Compound  Symmetry  Case  Functional  Remark  Result
AlC3Mo3  Pm-3m  -  r²SCAN  -  calculated band gap 0.0 eV
FeCo2B  Pnma  (111) surface  r²SCAN  -  work function 4.5 eV
amorphous As0.07Sb0.28Se0.65  -  -  r2SCAN+rVV10  a learned potential made the glass  density 5.018 g/cm³; Young's modulus 18.5 GPa; mean bond length 2.585 Å; formation energy -0.118 eV/atom
AgBa2GaS4  P21/c  -  r²SCAN  -  r2SCAN gap without the coupling 2.42 eV
Ga3MgPt4Sr2  P-4m2  -  r²SCAN  -  bulk modulus 97 GPa
GeLi8N2O3  I-4m2  -  r²SCAN  -  net moment 0.0 μB/atom
alphaII-O5PV  -  -  r2SCAN+rVV10  -  highest phonon frequency 1221 cm-1; highest longitudinal phonon frequency at gamma 1221 cm-1; mean phonon frequency 510 cm-1; Debye temperature of the mean phonon frequency 978 K; widest phonon gap 288 cm-1; zero point energy 94.8 meV/atom
BeHgZr  Cmcm  -  r²SCAN  -  states at the Fermi level per eV per atom of its element (Zr 4d) 0.78; states at the Fermi level per eV per atom of its element (Hg 5d) 0.018